Crystal  Space group  Method  Resistivity times mean free path along worst axis [×10⁻¹⁶ Ω m²]
Zn4MgLa3  R-3m  r²SCAN  22.1